Computed values

1. SrCa$_2$Cl$_6$ (C2/c, No. 15): r2SCAN+rVV10 unit-cell volume 927.4 Å³, number of formula units Z 4